DFT results

According to MACE-MPA-0 (machine-learned potential), SnZnNiFe [#99] (remark: doubtful: it relaxed to a cell whose proportions differ from the given one's by over 8%) has a volume of the conventional unit cell (Z = 1) of 57.16 Å³ and a volume per atom of 14.29 Å³.

At the LDA level, Si2CGe [#122] shows a volume of the conventional unit cell (Z = 4) of 230.9 Å³ and a volume per atom of 14.43 Å³.

At the r²SCAN level, SrCu(SeO3)2 [C2/c] shows a unit cell volume of 613.2 Å³ and a number of formula units Z of 4.

According to r2SCAN+U, ZnMo2O4 [Pmma] has a conventional cell volume (Z = 2) of 169.3 Å³ and a volume per atom of 12.09 Å³.

According to PET-OMAD-S (machine-learned potential), In2HgCu2S5 [#8] has a volume of the unit cell of 432.2 Å³ and a number of formula units Z of 2.

According to r2SCAN+D3(BJ)-ATM, InTaO4 [F-43m] has a cell volume V of 703.6 Å³, a number of formula units Z of 4 and a volume per atom of 29.32 Å³.

At the EAM (force field) level, CuCo7 [#44] shows a conventional cell volume of 179.3 Å³ and a number of formula units Z of 2.

According to r2SCAN+D4, ZnGeCl4 [#11] has a unit-cell volume (Z = 2) of 332.8 Å³ and a volume per atom of 27.73 Å³.